Simulation summary

Compound, Symmetry, System, measured, Functional, Result
B1 lithium bromide (LiBr), -, -, "linear thermal expansion coefficient = 50 10⁻⁶/K (NaCl type), Grüneisen parameter = 1.94 (NaCl structure, from thermal data), heat capacity = 49.059 J/(mol K) (298.15 K, from polynomial fit to data), standard entropy = 74.3 J/(mol K) (298 K)", PBEsol, αV/3 (300 K) 43.37 ppm/°C; heat-capacity-weighted average of the mode Grüneisen parameters at 300 K 1.913; Cp (300 K) 50.60 J/(mol K); S at 298.15 K 71.84 J/(mol K)
Ba2Mg4BiAs3, "Cm, #8", -, -, PBEsol, αV/3 (300 K) 13.31 ppm/°C; heat-capacity-weighted average of the mode Grüneisen parameters at 300 K 1.273; Cp (300 K) 240.4 J/(mol K); S at 298.15 K 369.0 J/(mol K)
Ba2Pb, "Pnma, #62", element: Ba, -, "r²SCAN, harmonic", ratio of the frequencies just above and just below the lowest phonon gap in r2SCAN (1 for a gapless spectrum) 1; zero-point energy (r2SCAN) 11.6 meV per atom; vibrational entropy S_vib at 298 K (r2SCAN) 171.0 J/(mol K); average vibrational frequency of Ba (r2SCAN) 65 cm-1; mean force constant of Ba (r2SCAN) 39 N/m; r2SCAN rms vibrational amplitude of Ba per Cartesian direction at 0 K 0.0477 Å
CsWSbO6, Ima2, -, -, "PET-OMAD, quasi-harmonic to first order, at constant pressure (on a structure that the potential relaxed and DFT didn't)", heat capacity at constant pressure at 300 K by a learned potential 173.7 J/(mol K)
MoWC2, P-3m1, -, -, PBEsol, lowest ω_opt(Γ) (< 0 if imaginary) 193.9 cm-1; αV/3 (300 K) 4.798 ppm/°C; linear thermal expansion coefficient perpendicular to the c axis at 300 K 5.865 ppm/°C; αc at 300 K 2.666 ppm/°C; heat-capacity-weighted average of the mode Grüneisen parameters at 300 K 1.825; Cp (300 K) 74.92 J/(mol K)
YCo2B2, "I4/mmm, #139", -, -, PBEsol, lowest ω_opt(Γ) (< 0 if imaginary) 168.3 cm-1; αV/3 (300 K) 6.884 ppm/°C; heat-capacity-weighted average of the mode Grüneisen parameters at 300 K 1.062; Cp (300 K) 98.50 J/(mol K); S at 298.15 K 97.10 J/(mol K)
GaAlPSb, "P3m1, #156", -, -, PET-OMAD-S (machine-learned potential), lowest ω_opt(Γ) (< 0 if imaginary) 62.73 cm-1; αV/3 (300 K) 4.702 ppm/°C; linear thermal expansion coefficient perpendicular to the c axis at 300 K 10.33 ppm/°C; αc at 300 K -6.562 ppm/°C; heat-capacity-weighted average of the mode Grüneisen parameters at 300 K 0.576; Cp (300 K) 90.40 J/(mol K)
ZrTi2Mo2, "I4/mmm, #139", -, -, "a learned potential, harmonic, at constant volume, on a structure that the potential relaxed and DFT didn't", "constant-volume heat capacity CV at 298 K (MLIP, harmonic approximation) 118.5 J/(mol K)"
GaAl2N3, "P3m1, #156", -, -, PBEsol, lowest ω_opt(Γ) (< 0 if imaginary) 144.6 cm-1; αV/3 (300 K) 3.261 ppm/°C; linear thermal expansion coefficient perpendicular to the c axis at 300 K 3.222 ppm/°C; αc at 300 K 3.339 ppm/°C; heat-capacity-weighted average of the mode Grüneisen parameters at 300 K 0.778; Cp (300 K) 96.96 J/(mol K)
Rb2LiGaF6, "Fm-3m, #225", -, -, "a learned potential, harmonic, on a structure that the potential relaxed and DFT didn't", "ω_upper/ω_lower of the lowest phonon gap (MLIP, 1 if none) 1.05; EZP (ML potential) 45.0 meV per atom; vibrational entropy at 298 K from a machine-learning potential 270 J/(mol K)"
WC-type molybdenum phosphide (MoP), -, at p = 4 GPa, -, PBEsol, S at 298.15 K 39.98 J/(mol K)
TiMoB4, Immm, -, -, "PBEsol, harmonic", top-to-bottom frequency ratio of the lowest-lying gap in the PBEsol phonon spectrum (1 when there is no gap) 1.31; harmonic ZPVE at the GGA-PBEsol level 95.0 meV per atom; phonon entropy at 298 K calculated with the PBEsol functional 70.2 J/(mol K)
B2 MgAu, "Pm-3m, #221", -, "heat capacity = 49.8 J/(mol K) (290 to 373 K, mean over 17-100 C)", PBEsol, αV/3 (300 K) 19.09 ppm/°C; heat-capacity-weighted average of the mode Grüneisen parameters at 300 K 2.346; Cp (300 K) 49.50 J/(mol K); S at 298.15 K 80.42 J/(mol K)
Mo6Be2C7, "R-3m, #166", -, -, "PBEsol, quasi-harmonic to first order, at constant pressure, with the electrons' part, if any", isobaric heat capacity Cp at 300 K (PBEsol) 243 J/(mol K)
dihafnium silicide (Hf2Si), "I4/mcm, #140", -, -, PBEsol, S at 298.15 K 95.43 J/(mol K)
YNbO4, I41/amd, -, -, "a learned potential, quasi-harmonic to first order, at constant pressure, on a structure that the potential relaxed and DFT didn't", heat capacity at constant pressure at 300 K by a learned potential 115.2 J/(mol K)